Computed values

formula, symmetry, theory, remark, result
Ti4Co3Pd, R-3m, r2SCAN meta-GGA, doubtful, cell volume V (hexagonal axes) 337.2 Å³; number of atoms in the cell 24
Ni6Se5F, Cmm2, r2SCAN+rVV10, -, cell volume V (Z = 2) 413.8 Å³
AgAsO3, C2/m, r2SCAN+D4, -, cell volume V (Z = 4) 241.0 Å³; volume per atom 12.05 Å³
MgAg2Al2, P-1, EAM (force field), doubtful: it relaxed to a cell whose proportions differ from the given one's by over 8%, cell volume V 91.73 Å³; number of formula units Z 1